{"compound": "Zn₂GeO₄", "space_group": "I4̄2d, #122", "method": "SG4", "unit cell volume [Å³]": 338.4, "number of atoms in the cell": 28}